LaYAl2O6 [P4/mmm] / PBEsol / cell volume V: 103.3 Å³ / number of atoms in the cell: 10
SrRu2SiP [I4mm] / PBEsol (remark: doubtful: it relaxed to a cell whose proportions differ from the given one's by over 8%) / volume of the conventional unit cell: 172.9 Å³ / number of atoms in the cell: 10
As1 Ca2 P1 Pt6 [Pmmn, orthorhombic] / r2SCAN / unit cell volume: 380.8 Å³ / number of formula units Z: 2
TlNiAsBr6 [P312] / r2SCAN+U+rVV10 / conventional cell volume: 280.3 Å³ / number of formula units Z: 1